Simulation summary

Within rev-vdW-DF2, Ga2TeSe (space group P-3m1) is found to have a cell volume V of 223.7 Å³, a number of formula units Z of 2 and a volume per atom of 27.96 Å³.

CdPb2S2Se (space group C2) was studied in PBEsol, where its cell volume V equals 588.9 Å³, its number of formula units Z equals 4 and its volume per atom equals 24.54 Å³.

Within PBEsol, Co6PtIrSi4 (space group Pm) is found to have a cell volume V of 135.4 Å³, a number of formula units Z of 1 and a volume per atom of 11.28 Å³.

SbVNbO6 (space group P-1) was studied in PBE+U, where its cell volume V equals 229.5 Å³ and its number of atoms in the cell equals 18.

Ba4Te2SeS (space group P2/m) was studied in r2SCAN+rVV10, where its cell volume V (8 atoms) equals 308.2 Å³.

Within AM05, MoWCd2N4 (space group P-6m2) is found to have a cell volume V (8 atoms) of 89.90 Å³.

Within PBEsol, GaAl4BSb6 (space group P3m1) is found to have a cell volume V of 327.9 Å³, a number of formula units Z of 1 and a volume per atom of 27.32 Å³.

NbAg (space group Cmme) was studied in SevenNet-l3i5 (machine-learned potential), where its cell volume V (Z = 4) equals 145.1 Å³ and its volume per atom equals 18.14 Å³.

Within mBEEF, γ′-Co4N is found to have a cell volume V of 50.75 Å³ and a number of atoms in the cell of 5.

Mo2W (space group P-1) was studied in PET-OMAD-S (machine-learned potential), where its cell volume V equals 92.79 Å³ and its number of formula units Z equals 2.

ZrTiCoNiGe2 (space group Pm) was studied in r2SCAN+rVV10, where its cell volume V (12 atoms) equals 173.4 Å³.

Within r²SCAN, V2TeO7 (space group Pca21) is found to have a cell volume V (Z = 4) of 715.6 Å³ and a volume per atom of 17.89 Å³.

Within HSE06, Ta2FeGaO8 (space group Cm) is found to have a cell volume V (Z = 2) of 302.7 Å³.

Within HSE06+D3, C7H6N4O (space group P-1) is found to have a cell volume V (Z = 2) of 380.8 Å³ and a volume per atom of 10.58 Å³.

Within vdW-DF, ScPdSi (space group P-6m2) is found to have a cell volume V of 104.9 Å³ and a number of formula units Z of 2.

Within PBEsol+D3, CdNaCsSe2 (space group I-4m2) is found to have a cell volume V of 292.6 Å³, a number of formula units Z of 2 and a volume per atom of 29.26 Å³.

Mo5W2 (space group C2/m) was studied in EAM (force field), where its cell volume V (14 atoms) equals 220.8 Å³ and its volume per atom equals 15.77 Å³.

EuCaBi (space group I4/mmm) was studied in SevenNet-0 (machine-learned potential), where its cell volume V (Z = 4) equals 422.7 Å³.

Within MACE-MPA-0 (machine-learned potential), Ba2SO (space group Pmma) is found to have a cell volume V (Z = 2) of 215.8 Å³.

Within BEEF-vdW, Pd3Pt6ScY2 (space group C2/m) is found to have a cell volume V (Z = 2) of 417.4 Å³.

BiFe2La5 (space group Fmmm) was studied in r²SCAN, where its cell volume V (Z = 8) equals 1949 Å³.

Within rev-vdW-DF2, WTaS2Te2 (space group Cm) is found to have a cell volume V (12 atoms) of 264.0 Å³.

Within rev-vdW-DF2, Ni2SSe2 (space group R-3m) is found to have a cell volume V (hexagonal axes, Z = 3) of 240.8 Å³.

LaBaGe6 (space group P-6m2) was studied in r²SCAN, where its cell volume V equals 189.9 Å³ and its number of formula units Z equals 1.